DFT results

Q: What does r2SCAN-L give for RbB3S5 [P1, triclinic] (remark: doubtful)?
A: The hole mass (harmonic mean over directions) is 3.095 m_e.

Task: estimate the DFT (LDA) result for TiBa2GeO6 [Fm-3m, cubic] (remark: doubtful).
Answer: hole mass (harmonic mean over directions) 1.077 m_e

Q: What does r2SCAN+D3(BJ) give for GaAl2Te3 [C2/m]?
A: The hole mass (harmonic mean over directions) is 0.454 m_e.

Task: estimate the DFT-PBEsol result for Cs2RbTlPd2S4 [Cm] (remark: doubtful).
Answer: hole mass (harmonic mean over directions) 1.096 m_e

Q: What does HSE06+D3 give for CHBr3 [P63, hexagonal] (under an applied pressure of 3 GPa) (remark: doubtful)?
A: The hole mass (harmonic mean over directions) is 0.987 m_e.

Q: What does r2SCAN+D3(BJ) give for Rb6GaBAs4 [C2] (on the lattice of Cs6GaBAs4)?
A: The hole mass (harmonic mean over directions) is 1.949 m_e.

Task: estimate the DFT (r2SCAN) result for TiMgGe2O7 [C2, monoclinic] (remark: doubtful).
Answer: hole mass (harmonic mean over directions) 1.575 m_e

Q: What does DFT (LDA) give for Zn2CdMgTe4 [I-4, tetragonal]?
A: The hole mass (harmonic mean over directions) is 0.212 m_e and the energy of mixing from MgZnTe2 and CdZnTe2 in the I-42d structure is 0.412 meV/atom.

Q: What does hybrid DFT (HSE06) give for AgBa2SbO6 [I4/m, tetragonal] (uniaxial strain ε = -2.4% along [001]) (remark: doubtful: two programs disagree under PBEsol)?
A: The hole mass (harmonic mean over directions) is 1.084 m_e.

Q: What does TASK give for Rb2AsCl5 [I4mm] (remark: doubtful)?
A: The hole mass (harmonic mean over directions) is 2.876 m_e.

Task: estimate the DFT (r2SCAN) result for Pb3CdSe2Te2 [R3m, rhombohedral].
Answer: hole mass (harmonic mean over directions) 0.303 m_e

Q: What does DFT (r2SCAN) give for ordered ZnS0.8Te0.2 [Imm2, orthorhombic]?
A: The hole mass (harmonic mean over directions) is 0.443 m_e, the shear modulus (Hill average) is 33.23 GPa, the Young's modulus (Hill average) is 86.16 GPa, the highest zone-centre vibration of the computed cell is 329.6 cm⁻¹, the Poisson's ratio (Hill average) is 0.296 and the longitudinal speed of sound in a polycrystal is 5.012 km/s.